formula  symmetry  functional  result
LaRu2BiO6  R32, #155  CHGNet 0.3.0 (machine-learned potential)  volume of the unit cell (hexagonal axes) 379.5 Å³; number of atoms in the cell 30; volume per atom 12.65 Å³
Li2AgIn  F-43m, #216  DFT-PBEsol  cell volume 269.3 Å³; number of formula units Z 4